Calculated properties

Calculations on vacancy-mediated Li self-diffusion in rocksalt LiBr (singly negative) with RPA+ on HSE06's orbitals yield a migration barrier (one hop, over the shortest distance, 3.87 Å) of 0.36 eV. Calculations on the (010) surface plane of ZnHg2SeTe2 in Cm (slab thickness = 6.6 Å) with HSE06 hybrid DFT yield a surface ionization energy of 5.66 eV. With r2SCAN meta-GGA, we obtain for CaB2O4 in P6/mcc an electronic permittivity of 1.65, a lowest optical vibration at Γ of -56 cm⁻¹ and a highest vibration at Γ, with the longitudinal shift of 1523 cm⁻¹. Calculations on Tl2BiCuCl6 in I4mm with r²SCAN+rVV10 yield a mean electron mass of 0.40 electron masses. With r²SCAN+U, we obtain for GaMn2YSr2O7 in Ima2 an electron density of states mass of 0.68 m_e, an effective density of conduction states at 300 K of 1.4e+19 per cm³, a distance to the next conduction band of its spin of 0.00 eV, a hole mass of 4.0 m_e, a hole density of states mass of 11 m_e and an effective density of valence states at 300 K of 9.4e+20 per cm³. With r2SCAN meta-GGA, we obtain for Sr3Ga4 in Immm a density of 4.46 g/cm³, an energy above competing phases of 13 meV/atom, a cohesive energy of 2.92 eV/atom and a states at Fermi level of 0.59 per eV per atom. Calculations on the (101) surface plane of CdBaSb2 in I4/mmm (terminated by half a layer of Sb, with Sb and Cd beneath) with r²SCAN+rVV10 yield an outer atoms move out from slab middle (Sb) of -0.17 Å. With r2SCAN meta-GGA, we obtain for Co2PdPt4Cu in P4mm a quadrupole coupling size (Cu) of 2.16 MHz and a highest NQR line (Cu) of 1.08 MHz. With r2SCAN meta-GGA, we obtain for BaCuO2 in Cmcm a largest atomic moment of 0.47 μB, a magnetisation of 0.00 T and a lead of parallel spins over the best other order of -72 meV per magnetic atom. With r²SCAN+rVV10, we obtain for a Ru dopant on a Hf site (Ru_Hf) in HfSe3 in P2_1/m (1 in every 8 substituted) a substitution energy of 4.79 eV. Calculations on a self-trapped hole in MgCrO4 in Cmcm with r2SCAN meta-GGA yield a trapping energy of 0.25 eV, a level above valence band of 0.78 eV, a distortion energy of 0.53 eV and a hopping barrier of 0.12 eV. With SevenNet-0 (machine-learned potential), we obtain for MoReS2Te2 in Imm2 (+0.8% biaxial strain in the (001) plane) an energy relative to the unstrained cell of 0.380 meV/atom and a mean in-plane stress, positive in tension of 0.336 GPa. With r2SCAN meta-GGA, we obtain for the (211) surface plane of Pd8Pu in I4/mmm a work function of 4.35 eV. With r2SCAN meta-GGA, we obtain for CaBaH2N2 in I4_1md a mean electronic relative permittivity of 4.444 and a long-wavelength refractive index (mean over directions) of 2.108. Calculations on POCl2F in P2_1/c with r²SCAN+rVV10 yield a shear modulus of 5.9 GPa, a Young's modulus of 15.0 GPa, a Poisson ratio of 0.26, a density of 2.20 g/cm³, a hydrostatic bulk modulus of 10.5 GPa and a universal anisotropy index of 0.96. Calculations on In3Cu2Au3Pd in P-62m with r²SCAN+SOC yield a density of states within about 0.4 eV of the Fermi level of 0.330 states/eV per atom. Calculations on RhBa4O6 in R-3c with r2SCAN meta-GGA yield an electrons per atom (filled shells, Ba 5p) of 5.8, a band centre from the valence band top (filled shells, Ba 5p) of -11.77 eV, an electrons per atom (filled shells, Rh 4d) of 7.1, a band centre from the valence band top (filled shells, Rh 4d) of -3.20 eV, an electrons per atom (filled shells, O 2p) of 5.2 and a band centre from the valence band top (filled shells, O 2p) of -2.47 eV. With rVV10, we obtain for C12H12O4 in C2/m (at 3 GPa) a theoretical smallest direct gap of 4.140 eV. Calculations on the Ge 3d5/2 core level of Sn3GeTe4 in R3m with HSE06 hybrid DFT yield a binding energy from the valence band top of 29.62 eV. With r2SCAN meta-GGA, we obtain for Ba3Ga6O13 in C2 a density of 5.04 g/cm³ and a cohesive energy of 5.02 eV/atom. Calculations on the In0.125Ga0.875As–Al0.25Ga0.75As0.5625Sb0.4375 heterointerface on GaAs(001) with HSE06+SOC yield an electron barrier from the first layer into the second of 0.461 eV, a hole barrier from the first layer into the second of -0.424 eV, a theoretical first layer's gap of 1.09 eV and a theoretical second layer's gap of 1.13 eV. Calculations on CdCsIBr2 in P2_1/m with r²SCAN+rVV10 yield a mean Bader basin volume (Cs) of 39.0 Å³, a mean Bader basin volume (Cd) of 20.5 Å³, a mean Bader basin volume (I) of 52.5 Å³ and a mean Bader basin volume (Br) of 40.4 Å³. With r2SCAN meta-GGA, we obtain for Ag5Y6Sb in Immm a theoretical band gap of 0.00 eV. Calculations on SnAu2Te3 in Imm2 with r²SCAN+rVV10 yield a wavelength (dip in reflectance) of 650 nm and a reflectance (dip in reflectance) of 34 %. With r2SCAN meta-GGA, we obtain for AlMgBa in C2/m a plasma frequency of 2.68 eV, a rms Fermi velocity of 3.81 ×10⁵ m/s, a resistivity times mean free path of 28.4 ×10⁻¹⁶ Ω m², a lowest plasma frequency of 1.91 eV, a highest plasma frequency of 3.16 eV and a resistivity times mean free path along best axis of 20.7 ×10⁻¹⁶ Ω m². With r2SCAN meta-GGA, we obtain for VBO4 in I-4 an elastic constant (C16) of 1.1 GPa. With r²SCAN+rVV10 with HSE06 band edges, we obtain for R-3m KPrS2(0001) on R-3m Bi2Te2Se(0001) (remark: 4f levels left out) a valence offset (film less substrate) of 0.749 eV and a conduction offset (film less substrate) of 3.53 eV. With r2SCAN meta-GGA, we obtain for the (110) surface plane of MoYB4 in Pbam a surface energy of 2.74 J/m². Calculations on InPd2Er2 in P4/mbm with r2SCAN meta-GGA yield an electrons per atom (filled shells, In 5p) of 2.3 and a band centre from the Fermi level (filled shells, In 5p) of -2.29 eV. Calculations on a neutral Mg-site vacancy (V_Mg) in Co4ScMgB4 in P4/mmm (simulation box of 40 atoms) with TM yield a density of states within about 0.4 eV of the Fermi level of 0.403 states/eV per atom. Calculations on Sc2PdCu in Fm-3m with GGA-PBEsol yield an energy of formation of -0.58 eV per atom. Calculations on Pt4AgTe8 in F-43m with r²SCAN+rVV10 (remark: metallic, and in good metals electrons carry most of the heat) yield a bulk over shear modulus of 2.77, a longitudinal sound speed of 3.13 km/s, a transverse sound speed of 1.54 km/s, a mean sound speed of 1.73 km/s, a Debye temperature of 171 K and a minimum lattice thermal conductivity of 0.38 W/(m K).